| Compound | Space group | Method | Remark | Result |
|---|---|---|---|---|
| kesterite Ag2ZnGeS4 | I-4 | HISS | - | volume of the unit cell (Z = 2) 344.0 Å³ |
| Zr6CrSb2 | P-62m, no. 189 | r²SCAN | - | volume of the unit cell (9 atoms) 193.9 Å³ |
| FeCu3 | P4/mmm, no. 123 | r²SCAN | - | cell volume 47.24 Å³; number of atoms in the cell 4 |
| Ag4Cu5Sn2Sb | Cm, no. 8 | PET-MAD-S 1.6 (machine-learned potential) | doubtful: it relaxed to a cell whose proportions differ from the given one's by over 8% | volume of the unit cell 394.3 Å³; number of formula units Z 2; volume per atom 16.43 Å³ |
| MnCo2Ge | Fm-3m | MS-PBEl | - | unit cell volume 183.1 Å³; number of formula units Z 4 |
| BaAu4In2Al | R-3m | r²SCAN | - | unit-cell volume (hexagonal axes) 554.4 Å³; number of atoms in the cell 24 |
| SrBaZr2O6 | Pmm2, no. 25 | SevenNet-l3i5 (machine-learned potential) | - | unit cell volume 151.4 Å³; number of atoms in the cell 10 |
| HfTiMn | Imma, no. 74 | r²SCAN | - | conventional cell volume (12 atoms) 211.3 Å³ |
| CuNi2CrO6 | P-1, no. 2 | r2SCAN+U | - | volume of the unit cell (20 atoms) 210.0 Å³ |
| In2GaAlN4 | I-4, no. 82 | AM05 | - | unit-cell volume (16 atoms) 211.2 Å³ |
| Sn2GeO6 | P-42_1m, no. 113 | HSE06 | - | cell volume V (18 atoms) 199.6 Å³ |
| MgCu8 | I4/mmm, no. 139 | r²SCAN | - | unit cell volume (18 atoms) 217.3 Å³ |
| LaIrAl2 | R3m, no. 160 | MACE-MPA-0 (machine-learned potential) | - | volume of the unit cell (hexagonal axes, 12 atoms) 262.7 Å³ |
| ThS (thorium monosulfide) | Fm-3m, no. 225 | LDA | - | unit cell volume 178.3 Å³; number of formula units Z 4 |
| MnSc14HfO24 | P-1, no. 2 | r²SCAN | - | unit cell volume 478.4 Å³; number of formula units Z 1 |
| Li16Nb2N8O | R-3, no. 148 | PET-OMat-S (machine-learned potential) | - | cell volume (hexagonal axes, Z = 3) 788.9 Å³ |
| Pt2VO6 | C2/m | r2SCAN+U | - | unit cell volume (18 atoms) 196.4 Å³ |
| Fr3CuAg2P2 | C2/m | r²SCAN | - | volume of the conventional unit cell (Z = 2) 519.0 Å³; volume per atom 32.44 Å³ |
| Sn5CGe4 | Imm2, no. 44 | PBEsol | - | unit cell volume (20 atoms) 511.2 Å³; volume per atom 25.56 Å³ |
| Ni2MnGa | Fm-3m, no. 225 | optB86b-vdW | - | volume of the conventional unit cell (Z = 4) 191.0 Å³ |
| Nb2SSe3 | P3m1 | vdW-DF | - | unit cell volume 144.4 Å³; number of formula units Z 1 |
| Ca3Pd2H7 | I4/mmm, no. 139 | r2SCAN+rVV10 | - | volume of the conventional unit cell 273.4 Å³; number of formula units Z 2 |
| CrGa4 | Im-3m, no. 229 | r²SCAN | - | cell volume 175.7 Å³; number of formula units Z 2; volume per atom 17.57 Å³ |
| IrPtNi2Ge2 | P4mm | PBEsol | - | cell volume (6 atoms) 79.10 Å³ |
| RhCo3Ag3Cu | P-4m2, no. 115 | PET-OMat-S (machine-learned potential) | - | cell volume 112.1 Å³; number of atoms in the cell 8 |
| CSi2 | Cm, no. 8 | GFN1-xTB (tight binding) | - | cell volume V 343.7 Å³; number of formula units Z 8 |
| Al4B3P3As4 | R3m, no. 160 | r²SCAN | - | unit-cell volume (hexagonal axes, Z = 3) 755.1 Å³; volume per atom 17.98 Å³ |
| CdHgZn2S4 | R3m, no. 160 | PBEsol | - | unit cell volume (hexagonal axes) 527.7 Å³; number of formula units Z 3 |
| PbCuIO6 | P312, no. 149 | r²SCAN | - | unit cell volume 123.8 Å³; number of formula units Z 1 |
| IrPtAl2 | P4/mmm | SevenNet-0 (machine-learned potential) | - | volume of the unit cell 56.88 Å³; number of atoms in the cell 4; volume per atom 14.22 Å³ |
| LiBiS2 | Amm2, no. 38 | vdW-DF-C09 | - | cell volume V 179.2 Å³; number of formula units Z 2 |
| B2 YAu | Pm-3m | LAK | - | volume of the unit cell 48.38 Å³; number of formula units Z 1 |